| compound | space group | theory | result |
|---|---|---|---|
| BaRuO4Br | C2/m, monoclinic | hybrid DFT (HSE06) | max. abs. magnetic moment per Ru atom (within atomic spheres) 0.38 Bohr magnetons; max. abs. magnetic moment per O atom (within atomic spheres) 0.12 Bohr magnetons |
| V3AsO9 | Cc, monoclinic | DFT (r2SCAN) | pressure derivative of the band gap -218 meV/GPa; calculated change in band gap per unit volumetric strain 1.83 eV; calculated change in the smallest direct energy gap per unit volumetric strain 1.75 eV; B 8.4 GPa |
| La8PdAu2 | C2/m | DFT (r2SCAN) | imaginary part of the interband dielectric function at 3 eV 8.5; imaginary part of the interband dielectric function at 5 eV 5.2 |
| Li4Sr2PbSn | Pmm2, orthorhombic | DFT (r2SCAN) | Sr-4d N(EF) per eV per Sr atom 0.11; Pb-6s N(EF) per eV per Pb atom 0.004; Pb-6p N(EF) per eV per Pb atom 0.17; Sn-5s N(EF) per eV per Sn atom 0.004; Sn-5p N(EF) per eV per Sn atom 0.14 |